Calculated properties

r²SCAN predicts that Li₁₃Cu₂N₅ (No. 191) has a magnetic moment of 0.00 μB per formula unit.